We ran HSE06+D3(BJ) on Hf$_4$NbSe$_6$TaTe$_6$ (P1, No. 1) (remark: doubtful: it includes the strain energy of another functional's geometry) and found that its energy of mixing from Hf2TaSe3Te3 and Hf2NbSe3Te3 in the Cm structure is -0.740 meV/atom.